[r²SCAN] CaSnO₃ (calcium metastannate) in Pnma, Ca 2p core electrons, reference: calcium, in space group 225: binding energy from the valence band top = 343.71 eV, binding energy shift = -2.49 eV, initial state part of the shift = -5.09 eV, screening part of the shift = 2.60 eV
[HSE] SiSe₂ (silicon(IV) selenide) in P2₁/c, Se 3d5/2 core electrons: binding energy from the valence band top = 52.64 eV
[r²SCAN] BiSe₂ (bismuth diselenide) in C2/m, Bi 4f core electrons, reference: bismuth, in space group 166: binding energy from the valence band top = 157.65 eV, binding energy shift = 0.65 eV, initial state part of the shift = 0.36 eV, screening part of the shift = 0.29 eV
[r²SCAN] Ni4Nb2O9 in Pbcn, O 1s core level, reference: IrO2, in space group 136: binding energy from the valence band top = 529.10 eV, binding energy shift = -0.90 eV, initial state part of the shift = -2.01 eV, screening part of the shift = 1.11 eV
[r²SCAN] Mg₂PN₃ in Cmc2₁, Mg 2p core electrons, reference: magnesium, in space group 194: binding energy from the valence band top = 48.84 eV, binding energy shift = -0.66 eV, initial state part of the shift = -2.52 eV, screening part of the shift = 1.86 eV
[r²SCAN] Sr₃Cu₃(PO₄)₄ in P2₁/c, P 2p core electrons, reference: CoP, in space group 62: binding energy from the valence band top = 131.54 eV, binding energy shift = 2.04 eV, initial state part of the shift = -0.51 eV, screening part of the shift = 2.55 eV
[HSE] stannite copper manganese tin sulfide in I4̄2m, Cu 2p3/2 core electrons: binding energy from the valence band top = 929.39 eV
[r²SCAN] Cs₄SnO₄ in P2₁/c, O 1s core electrons, reference: IrO2, in space group 136: binding energy from the valence band top = 527.41 eV, binding energy shift = -2.59 eV, initial state part of the shift = -4.00 eV, screening part of the shift = 1.40 eV
[r²SCAN] Ca₂Ta₂O₇ (calcium pyrotantalate) in Fd3̄m, Ca 2p core electrons, reference: calcium, in space group 225: binding energy from the valence band top = 344.59 eV, binding energy shift = -1.61 eV, initial state part of the shift = -4.14 eV, screening part of the shift = 2.53 eV
[r²SCAN] monoclinic indium digermanate, Ge 3d core electrons, reference: germanium, in space group 227: binding energy from the valence band top = 28.29 eV, binding energy shift = -1.07 eV, initial state part of the shift = -2.21 eV, screening part of the shift = 1.14 eV
[HSE] Ta2O5 in C2/m, Ta 4f7/2 core level: binding energy from the valence band top = 23.13 eV
[HSE] Ga3AlP4 in P-43m, Ga 2p3/2 core level: binding energy from the valence band top = 1113.39 eV
[r²SCAN] BaFe2S3 in Pm, Ba 3d core level, reference: barium, in space group 229: binding energy from the valence band top = 780.47 eV, binding energy shift = -0.03 eV, initial state part of the shift = -1.34 eV, screening part of the shift = 1.31 eV